| crystal | case | functional | remark | result |
|---|---|---|---|---|
| O0.625Al0.25Hf0.125 glass | Al-site Ru (Ru_Al), arithmetic mean over sites | HSE06 | this method missed its lab check; a learned potential made the glass | E_t − E_V, vertical transition +1 → 0 3.86 eV; vertical defect level below E_c, charge state +1 to 0 1.87 eV; E_t − E_V, vertical transition 0 → +1 1.27 eV; vertical defect level below E_c, charge state 0 to +1 4.46 eV; E_t − E_V, vertical transition 0 → -1 4.76 eV; vertical defect level below E_c, charge state 0 to -1 0.97 eV |
| O0.7143Nb0.2857 glass | Nb-site Bi (Bi_Nb), arithmetic mean over sites | HSE06 | this method missed its lab check; a learned potential made the glass | E_t − E_V, vertical transition +1 → 0 3.45 eV; vertical defect level below E_c, charge state +1 to 0 0.87 eV; E_t − E_V, vertical transition -1 → 0 0.39 eV; vertical defect level below E_c, charge state -1 to 0 3.90 eV; E_t − E_V, vertical transition -1 → -2 2.94 eV; vertical defect level below E_c, charge state -1 to -2 1.37 eV |
| O0.6667Zr0.3333 glass | Zr-site S (S_Zr), arithmetic mean over sites | HSE06 | this method missed its lab check; a learned potential made the glass | E_t − E_V, vertical transition +1 → 0 3.22 eV; vertical defect level below E_c, charge state +1 to 0 1.99 eV; E_t − E_V, vertical transition -1 → 0 1.02 eV; vertical defect level below E_c, charge state -1 to 0 4.19 eV |
| O0.6667Ti0.3333 glass | Ti-site Ce (Ce_Ti), arithmetic mean over sites | HSE06 | this method missed its lab check; a learned potential made the glass | E_t − E_V, vertical transition +1 → 0 2.45 eV; vertical defect level below E_c, charge state +1 to 0 1.80 eV; E_t − E_V, vertical transition 0 → -1 4.07 eV; vertical defect level below E_c, charge state 0 to -1 0.17 eV; E_t − E_V, vertical transition -1 → 0 1.96 eV; vertical defect level below E_c, charge state -1 to 0 2.28 eV |
| O0.6Ga0.4 glass | Ga-site Ge (Ge_Ga), arithmetic mean over sites | HSE06 | this method missed its lab check; a learned potential made the glass; only 1 of 6 sites gave a value | E_t − E_V, vertical transition 0 → -1 4.25 eV; vertical defect level below E_c, charge state 0 to -1 -0.58 eV |